Computed values

r²SCAN gives TiFePd₂ [P4/mmm] an energy above hull of 61 meV/atom, a cohesive energy of 4.82 eV/atom, a states at Fermi level of 0.49 per eV per atom, an unenhanced Sommerfeld coefficient of 4.64 mJ/(mol K²) and a density of 9.22 g/cm³.
r2SCAN+rVV10 predicts that La₆Ge₂TeSe₃ [C2/m] has an energy above hull of 28 meV/atom, a cohesive energy of 5.51 eV/atom, a states at Fermi level of 0.35 per eV per atom, an unenhanced Sommerfeld coefficient of 10.0 mJ/(mol K²), a density of 6.17 g/cm³ and a formation energy with spin-orbit coupling of -1.832 eV/atom.
r²SCAN gives YRh₄Bi [F-43m] an energy above hull of 76 meV/atom, a cohesive energy of 5.08 eV/atom, a states at Fermi level of 0.48 per eV per atom, an unenhanced Sommerfeld coefficient of 6.84 mJ/(mol K²), a density of 11.18 g/cm³ and a formation energy with spin-orbit coupling of -0.347 eV/atom.
PBEsol+DMFT gives V4Se3S5 [Cm] an electronic heat capacity coefficient γ of 37.02 mJ/(mol K²).
r²SCAN predicts that Nb2NiGa3 [P63/mmc] has an energy above hull of 0.0 meV/atom, a cohesive energy of 4.82 eV/atom, a states at Fermi level of 0.30 per eV per atom, an unenhanced Sommerfeld coefficient of 4.20 mJ/(mol K²) and a density of 8.64 g/cm³.
r2SCAN+rVV10 predicts that Bi₃InSn₂Se₈ [C2/m] has an isochoric heat capacity (50 K) of 181 J/(mol K), an isochoric heat capacity (100 K) of 283 J/(mol K), an isochoric heat capacity (200 K) of 330 J/(mol K), an isochoric heat capacity (298 K) of 340 J/(mol K), an isochoric heat capacity (600 K) of 347 J/(mol K) and an isochoric heat capacity (1000 K) of 349 J/(mol K).
PBEsol+DMFT gives TiW₃CN₃ [Pmm2] an electronic heat capacity coefficient γ of 5.824 mJ/(mol K²).
r²SCAN predicts that LaRuGa₄ [Pmma] has an energy above hull of 48 meV/atom, a cohesive energy of 4.18 eV/atom, a states at Fermi level of 0.38 per eV per atom, an unenhanced Sommerfeld coefficient of 5.34 mJ/(mol K²) and a density of 7.56 g/cm³.